First-principles data

Calculations on TlAuS2 (space group P21/c) with r²SCAN+rVV10 yield a unit cell volume (16 atoms) of 388.8 Å³. Calculations on ScVIr2Sb2 (space group Pmn21) with r2SCAN yield a unit cell volume of 234.8 Å³ and a number of formula units Z of 2. Calculations on AuCu$_4$Zn$_4$ (space group I4/mmm) with SevenNet-l3i5 (machine-learned potential) yield a unit cell volume (Z = 2) of 245.7 Å³. With PET-OMat-S (machine-learned potential), we obtain for stannic sulfide (SnS$_2$) (space group Fd$\bar{3}$m) a unit cell volume (48 atoms) of 1163 Å³. With PBEsol+D3, we obtain for Ca$_4$N$_2$HBr (space group R$\bar{3}$m) a unit cell volume (hexagonal axes) of 415.1 Å³ and a number of formula units Z of 3. With r2SCAN, we obtain for Nb$_4$VTl (space group Amm2) a unit cell volume of 215.2 Å³, a number of atoms in the cell of 12 and a volume per atom of 17.94 Å³. With r2SCAN, we obtain for WNi3GeSi3 (space group Pm) a unit cell volume of 103.9 Å³ and a number of atoms in the cell of 8. Calculations on barium zinc oxysulfide (BaZnOS) (space group Cmcm) with PBE yield a unit cell volume (16 atoms) of 319.0 Å³ and a volume per atom of 19.94 Å³. With r2SCAN, we obtain for Zr$_4$CoRh$_3$ (space group Pm) a unit cell volume of 141.2 Å³, a number of atoms in the cell of 8 and a volume per atom of 17.65 Å³. With r²SCAN+rVV10, we obtain for GaOCl (space group Pca21) a unit cell volume (Z = 4) of 234.1 Å³. Calculations on SrAgAsO$_4$ (space group Cmcm) with PET-OMat-S (machine-learned potential) yield a unit cell volume of 443.1 Å³, a number of atoms in the cell of 28 and a volume per atom of 15.83 Å³. With r2SCAN, we obtain for CdZn$_2$OTe$_2$ (space group Cm) a unit cell volume of 279.8 Å³ and a number of atoms in the cell of 12. With r²SCAN+U, we obtain for lutetium nickelate (LuNiO$_3$) (space group Imma) a unit cell volume (Z = 4) of 207.6 Å³ and a volume per atom of 10.38 Å³. With PBEsol, we obtain for In2Al3Sb5 (space group Imm2) a unit cell volume (20 atoms) of 623.9 Å³. With r2SCAN, we obtain for Y$_2$Zn$_3$Al (space group Fmmm) a unit cell volume (Z = 8) of 978.2 Å³. Calculations on Co2Ag3Al2 (space group C2/m) with EAM (force field) (remark: doubtful: it relaxed to a cell whose proportions differ from the given one's by over 8%) yield a unit cell volume of 213.3 Å³ and a number of atoms in the cell of 14.